Simulation summary

Compound, Symmetry, Functional, "Electrons per atom (filled shells, Hf 5d)", "Band centre from the Fermi level (filled shells, Hf 5d) [eV]", "Electrons per atom (filled shells, Rh 4d)", "Band centre from the Fermi level (filled shells, Rh 4d) [eV]", "Electrons per atom (filled shells, Zn 3d)", "Band centre from the Fermi level (filled shells, Zn 3d) [eV]"
Hf₂RhZn, No. 123, DFT-r2SCAN, 3.2, -2.59, 8.3, -3.25, 9.9, -7.66